Simulation summary

* ordered Hg0.5Zn0.5S (P63mc): WC unit-cell volume 178.1 Å³, number of atoms in the cell 8
* MoSe3 (molybdenum triselenide) (Im-3): GFN1-xTB (tight binding) unit-cell volume (32 atoms) 682.0 Å³
* TlLiOS (P4/nmm): LDA unit-cell volume 120.9 Å³, number of atoms in the cell 8
* CdSc2Te4 (I-4): PBE unit-cell volume 533.1 Å³, number of formula units Z 2
* N3 Sc2 Zr1 (Immm): r2SCAN+rVV10 unit-cell volume (12 atoms) 138.1 Å³
* Cd1 Ru2 Y3 (P4/mmm): r²SCAN unit-cell volume 130.8 Å³, number of formula units Z 1
* Ge2 Ni1 Pd2 Ru1 (P-4m2): MACE-MPA-0 (machine-learned potential) unit-cell volume (6 atoms) 88.59 Å³
* Mo2WPt12 (I4/m): EAM (force field) unit-cell volume 461.3 Å³, number of atoms in the cell 30
* Cr3Si-type triniobium aluminide: LDA unit-cell volume (8 atoms) 135.1 Å³
* Mg8 Tl1 (I4/mmm): r²SCAN unit-cell volume 404.6 Å³, number of atoms in the cell 18
* Cd2 Mg3 S4 Se2 Zn1 (P1): PBEsol unit-cell volume 284.6 Å³, number of formula units Z 1
* ordered Ge0.25Si0.75O2 (C2): SevenNet-l3i5 (machine-learned potential) unit-cell volume 370.3 Å³, number of atoms in the cell 24, volume per atom 15.43 Å³